Computed values

Task: estimate the r2SCAN with HSE06 band edges result for Rh vacancy in BaRh2Ge4S6 (Pbca).
Answer: (+1/0) charge transition level above the VBM 0.88 eV, (+1/0) charge transition level below the CBM 1.18 eV, (0/-1) charge transition level above the VBM 0.93 eV, (0/-1) charge transition level below the CBM 1.13 eV, (-1/-2) charge transition level above the VBM 1.45 eV and (-1/-2) charge transition level below the CBM 0.61 eV

Q: What does HSE06 hybrid DFT give for N on Se's site in orthorhombic Bi2Se3 (Pnma) (site 4c at 0.22 0.25 0.3)?
A: The (+3/+2) charge transition level above the VBM is 0.12 eV and the (+3/+2) charge transition level below the CBM is 1.41 eV.

Task: estimate the r2SCAN+rVV10 with HSE06 band edges result for Ti on Nb's site in LiNbCl6 (R-3) (remark: The perfect crystal gains by a distortion that a defect or a carrier set off in another calculation, so it is probably unstable at 0 K, and these numbers are for the undistorted form).
Answer: (+1/0) charge transition level above the VBM 0.94 eV, (+1/0) charge transition level below the CBM 2.19 eV, (0/-1) charge transition level above the VBM 0.94 eV and (0/-1) charge transition level below the CBM 2.19 eV

Task: estimate the r2SCAN with HSE06 band edges result for the oxygen self-interstitial (O_i) in Li3NbO4 (P2/c).
Answer: (+4/+3) charge transition level above the VBM 0.15 eV, (+4/+3) charge transition level below the CBM 5.33 eV, (+3/+2) charge transition level above the VBM 0.55 eV, (+3/+2) charge transition level below the CBM 4.93 eV, (+2/+1) charge transition level above the VBM 0.92 eV and (+2/+1) charge transition level below the CBM 4.56 eV

Task: estimate the DD-RSH-CAM result for the zirconium self-interstitial (Zr_i) in BaZrO3 (R-3c).
Answer: (0/-1) charge transition level above the VBM 5.17 eV, (0/-1) charge transition level below the CBM 0.66 eV, (-1/-2) charge transition level above the VBM 5.60 eV and (-1/-2) charge transition level below the CBM 0.23 eV

Task: estimate the HSE06 hybrid DFT result for F on O's site in β-Li3PO4 (Pmn21) (site 2a at 0 0.82 0.83).
Answer: (+1/-1) charge transition level above the VBM 5.14 eV and (+1/-1) charge transition level below the CBM 2.87 eV

Q: What does r2SCAN with HSE06 band edges give for substitutional fluorine on the sulfur site (FS) in marcasite FeS2?
A: The (+1/0) charge transition level above the VBM is 0.77 eV, the (+1/0) charge transition level below the CBM is 1.47 eV, the (0/-1) charge transition level above the VBM is 1.39 eV and the (0/-1) charge transition level below the CBM is 0.85 eV.

Task: estimate the HSE06 hybrid DFT result for C on O's site in Pb(OH)Cl (C2/m) (remark: further charges may be stable).
Answer: (+4/+3) charge transition level above the VBM 1.10 eV, (+4/+3) charge transition level below the CBM 2.69 eV, (+3/+2) charge transition level above the VBM 1.26 eV, (+3/+2) charge transition level below the CBM 2.52 eV, (+2/+1) charge transition level above the VBM 1.65 eV and (+2/+1) charge transition level below the CBM 2.13 eV